DFT results

compound, symmetry, system, theory, remark, result, experiment
calcium metatantalate, "P-31m, #162", -, DFT (PBEsol), doubtful, "κl,avg (300 K) 4.622 W/m-K; lattice contribution to the thermal conductivity normal to the c axis at 300 K 5.612 W/m-K; lattice thermal conductivity in the c direction at 300 K 2.642 W/m-K; isotropic average of the lattice thermal conductivity tensor at 300 K in the absence of isotopic disorder 4.634 W/m-K", -
Ca2YNbO6, "P2_1/c, #14", -, DFT (PBE), -, crystal density 4.46 g cm⁻³; formation energy with respect to competing phases 14 meV/atom; atomisation energy per atom 6.48 eV atom⁻¹, -
Cd2UF8, "I-42m, #121", -, r2SCAN+U, -, ΔHf -3.2 eV atom⁻¹, -
Bi2MgO3(TeO3), "R3, #146", -, r2SCAN meta-GGA, -, average volume per atom 16 Å3/atom, -
Rb3Au4, "Ia-3d, #230", -, r2SCAN meta-GGA, -, ΔHf -0.3 eV atom⁻¹, -
Pd5GaI2, I4/mmm, -, r2SCAN+rVV10, -, magnetic moment per atom 0.0 μB/atom, -
Li4CoSnO6, "C2, #5", -, r2SCAN+U, -, calculated Eg^dir 2.11 eV, -
TiVMn, "Cmcm, #63", "double counting: fixed, kelvin: 600", "PBEsol+DMFT at 600 K with a fixed double counting, paramagnetic", -, "DMFT spectral gap in the paramagnetic state 0.0 eV; DMFT mass renormalization 1.3; coefficient of the T-linear electronic heat capacity per formula unit in DMFT 6.3 mJ/(mol K²); largest long-time local moment (z component, paramagnetic DMFT) 0.3 μB; largest equal-time local moment along one axis in DMFT 2.12 μB", -
Al2TaRu3, "P4/mmm, #123", -, PET-OMat-S (machine-learned potential), -, ΔHf -0.7 eV atom⁻¹, -
platinum diselenide, -, "ultrathin sheet, two stacked monolayers, same orientation, selenium above deeper-lying selenium", HSEsol, -, ionization potential 5.3 eV, -
Sr4LaRh12, I-4m2, -, r2SCAN meta-GGA, -, average volume per atom 19 Å3/atom, -
3C-SiC, F-43m, -, DFT (PBEsol), -, lattice constant a 4.359 Å; crystal density 3.215 g cm⁻³; average nearest-neighbor distance ⟨dNN⟩ 1.888 Å; mean separation ⟨d⟩ between carbon and its 4 closest neighbors 1.888 Å, "a = 4.36 Å (3C, 298 K), density 3.21 g/cm³ (3C)"
ordered SnSe0.75S0.25, "Pm, #6", -, HSE06+D3, -, average volume per atom 25 Å3/atom, -
mercuric oxide, "C2/c, #15", -, HSE06 hybrid DFT, -, calculated bandgap 2.5 eV, HgO (Pnma): band gap 2.21 eV (300 K)
lithium barium phosphate, "P31c, #159", -, r2SCAN meta-GGA, -, ε∞ 2.69; wavenumber of the lowest optical phonon at the Γ point 48 1/cm; maximum phonon frequency ω_max at Γ (with NAC) 1112 1/cm, -
FeNi3B3, "Cc, #9", (001)-plane biaxial strain: +0.8%, DFT (PBE), -, longest Fe bond length in the first coordination shell 2.165 Å; εzz (z normal to the (001) plane) -0.704 %, -